Simulation summary

Calculations on ZnYSi in P6<sub>3</sub>/mmc with r2SCAN yield a volume of 19.5 Å³ per atom.
Calculations on Bi<sub>2</sub>Pd<sub>2</sub>Ca in P4/nmm with r2SCAN yield a volume of 24.9 Å³ per atom.